{"compound": "B2MoO8Ti", "space_group": "I-4m2", "method": "DFT (r2SCAN)", "volume [Å³ per atom]": 8.4}